Calculated properties

Calculations on Ga5InSe3Te3 (Cm, no. 8) (ε_[010] = +2%, uniaxial) with r²SCAN+D3(BJ) yield a maximum first-shell bond length around indium of 2.825 Å and an average Poisson strain of -0.598 %.